DFT results

HSE gives MgBe3SiC3 (space group P21/m) a computed band gap E$_{g}$ of 2.46 eV.
r²SCAN gives NpPd$_{3}$ (space group No. 221) a largest local moment of 3.34 Bohr magnetons, a saturation magnetization of 0.00 T, a modulus of the electron spin polarization P(E$_{F}$) of 0.0 % and an E(lowest non-FM order) − E(FM) of -28 meV per magnetic atom. In the lab, NpPd3 (Pm-3m) shows an ordered moment of 2 μB (AuCu3 type, for Np, neutron diffraction or Mössbauer).
r²SCAN gives Na2ThF6 (space group P321) a computed band gap E$_{g}$ of 7.35 eV.
r²SCAN gives IrReSi$_{3}$ (space group No. 54) (spin-restricted) a volume per atom of 14.4 Å³ per atom.